First-principles data

Calculations on triclinic KAlAs2O7 (P-1, triclinic) with r²SCAN yield a C_V at 50 K of 33 J/(mol K), a C_V at 100 K of 84 J/(mol K), a C_V at 200 K of 154 J/(mol K), a C_V at 298 K of 195 J/(mol K), a C_V at 600 K of 246 J/(mol K) and a C_V at 1000 K of 263 J/(mol K).
With r²SCAN, we obtain for monoclinic TlCr3S5 (C2/m, monoclinic) a phonon entropy S_ph(50 K) of 34.2 J/(mol K), a phonon entropy S_ph(100 K) of 83.7 J/(mol K), a phonon entropy S_ph(200 K) of 182.7 J/(mol K), a phonon entropy S_ph(298 K) of 258.3 J/(mol K), a phonon entropy S_ph(600 K) of 405.9 J/(mol K) and a phonon entropy S_ph(1000 K) of 518.4 J/(mol K).